DFT results

With DFT-r2SCAN, we obtain for Fe1 Hf2 Sc1 [Cmcm, #63] a log moment slope with log volume of 2.00 and a hydrostatic bulk modulus of 93.6 GPa.
Calculations on Cd1 Co1 Gd4 [F-43m, #216] with DFT-r2SCAN yield a log moment slope with log volume of 0.27 and a hydrostatic bulk modulus of 49.8 GPa.
With DFT-r2SCAN, we obtain for Co2 Si2 Th1 [I4/mmm, #139] a log moment slope with log volume of 1.73 and a hydrostatic bulk modulus of 156 GPa.
With DFT-r2SCAN, we obtain for Hf2 Zn9 Zr1 [R-3m, #166] a log moment slope with log volume of 0.66 and a hydrostatic bulk modulus of 119 GPa.
Calculations on As2 Co1 Zr1 [P4/nmm, #129] with DFT-r2SCAN yield a log moment slope with log volume of 0.84 and a hydrostatic bulk modulus of 137 GPa.
With DFT-r2SCAN, we obtain for GdAuIn [P-62m] a log moment slope with log volume of 0.05 and a hydrostatic bulk modulus of 90.1 GPa.
Calculations on Al4 Mn1 Sr1 [Pmma, #51] with DFT-r2SCAN yield a log moment slope with log volume of 0.79 and a hydrostatic bulk modulus of 50.8 GPa.
With r2SCAN+rVV10, we obtain for Ni2FeTe3 [P21/m] a log moment slope with log volume of 0.50 and a hydrostatic bulk modulus of 35.0 GPa.
With DFT-r2SCAN, we obtain for ThCr2Si2-type TlCo2S2 [I4/mmm] a log moment slope with log volume of 0.09 and a hydrostatic bulk modulus of 53.0 GPa.
With DFT-r2SCAN, we obtain for Sc1 Y5 [Cm, #8] a log moment slope with log volume of 0.43 and a hydrostatic bulk modulus of 42.5 GPa.
Calculations on Ge1 Ti5 [Cmmm, #65] with DFT-r2SCAN yield a log moment slope with log volume of 5.01 and a hydrostatic bulk modulus of 114 GPa.
With DFT-r2SCAN, we obtain for Al3 Ba1 Fe2 [Cmcm, #63] a log moment slope with log volume of 0.85 and a hydrostatic bulk modulus of 68.8 GPa.